DFT results

crystal	symmetry	system	functional	remark	result
BaGaGeH	P3m1	conduction electrons	r2SCAN+SOC	The undoped crystal's own electrons and holes change the coefficient by 10 μV/K or more up to 10¹⁸ per cm³ at 900 K, and the second set's often at heavier doping and lower temperature too. Those values hang on the gap, and on giving electrons and holes the same relaxation time. r2SCAN usually makes a gap too narrow. HSE06 gives these bands a gap of 0.81 eV	thermopower S with 1e+18 carriers/cm³ at 600 K -356 μV/K; thermopower S with 1e+19 carriers/cm³ at 600 K -226 μV/K; thermopower S with 1e+20 carriers/cm³ at 600 K -160 μV/K
CaScO(BO3)	Pnma	holes	HSE06+SOC	-	thermopower S with 1e+18 carriers/cm³ at 600 K 725 μV/K; thermopower S with 1e+19 carriers/cm³ at 600 K 527 μV/K; thermopower S with 1e+20 carriers/cm³ at 600 K 330 μV/K; thermopower S with 1e+21 carriers/cm³ at 600 K 146 μV/K
CsLi2(OH)3	P21/m	conduction electrons	r2SCAN+SOC	-	thermopower S with 1e+18 carriers/cm³ at 600 K -498 μV/K; thermopower S with 1e+19 carriers/cm³ at 600 K -303 μV/K; thermopower S with 1e+20 carriers/cm³ at 600 K -128 μV/K
BaSr3O4	Cmmm	holes	HSE06+SOC	-	thermopower S with 1e+18 carriers/cm³ at 600 K 795 μV/K; thermopower S with 1e+19 carriers/cm³ at 600 K 597 μV/K; thermopower S with 1e+20 carriers/cm³ at 600 K 401 μV/K; thermopower S with 1e+21 carriers/cm³ at 600 K 220 μV/K
CaSc2O4	Pnma	holes	HSE06+SOC	-	thermopower S with 1e+18 carriers/cm³ at 600 K 728 μV/K; thermopower S with 1e+19 carriers/cm³ at 600 K 530 μV/K; thermopower S with 1e+20 carriers/cm³ at 600 K 334 μV/K; thermopower S with 1e+21 carriers/cm³ at 600 K 158 μV/K
YAl3O6	C2/c	electrons	HSE06+SOC	-	thermopower S with 1e+18 carriers/cm³ at 600 K -488 μV/K; thermopower S with 1e+19 carriers/cm³ at 600 K -293 μV/K; thermopower S with 1e+20 carriers/cm³ at 600 K -120 μV/K
CuGaO2	Pna21	conduction electrons	HSE06+SOC	-	thermopower S with 1e+18 carriers/cm³ at 600 K -491 μV/K; thermopower S with 1e+19 carriers/cm³ at 600 K -296 μV/K; thermopower S with 1e+20 carriers/cm³ at 600 K -121 μV/K
SrSbSe2F	P4/nmm	conduction electrons	HSE06+SOC	-	thermopower S with 1e+19 carriers/cm³ at 600 K -43 μV/K; thermopower S with 1e+20 carriers/cm³ at 600 K -110 μV/K; thermopower S with 1e+21 carriers/cm³ at 600 K -85 μV/K